{"compound": "NdPdP", "space_group": "P63/mmc", "method": "r2SCAN", "energy below which phonons contribute half of the electrical resistivity at 77 K [meV]": 15}
{"compound": "LaPdIn4", "space_group": "Cmcm", "method": "r2SCAN", "energy below which phonons contribute half of the electrical resistivity at 77 K [meV]": 8.6}
{"compound": "ordered W0.75Mo0.25", "space_group": "Fm-3m", "method": "r2SCAN", "energy below which phonons contribute half of the electrical resistivity at 77 K [meV]": 20}
{"compound": "FeSi-type ZrSb", "method": "r2SCAN", "energy below which phonons contribute half of the electrical resistivity at 77 K [meV]": 15}
{"compound": "LaRuGe", "space_group": "P4/nmm", "method": "r2SCAN", "energy below which phonons contribute half of the electrical resistivity at 77 K [meV]": 11}
{"compound": "Zr5CSb3", "space_group": "P63/mcm", "method": "PBEsol + spin-orbit coupling", "energy below which phonons contribute half of the electrical resistivity at 77 K [meV]": 14}
{"compound": "antiperovskite SrPt3P", "method": "r2SCAN", "energy below which phonons contribute half of the electrical resistivity at 77 K [meV]": 2.9}
{"compound": "DyPt4In4", "space_group": "P63/mmc", "method": "r2SCAN", "energy below which phonons contribute half of the electrical resistivity at 77 K [meV]": 9.3}
{"compound": "Re3N", "space_group": "P-6m2", "method": "r2SCAN", "energy below which phonons contribute half of the electrical resistivity at 77 K [meV]": 19}
{"compound": "B2 W0.5Mo0.5", "space_group": "Pm-3m", "method": "r2SCAN", "energy below which phonons contribute half of the electrical resistivity at 77 K [meV]": 21}
{"compound": "C15 ScAl2", "method": "r2SCAN", "energy below which phonons contribute half of the electrical resistivity at 77 K [meV]": 24}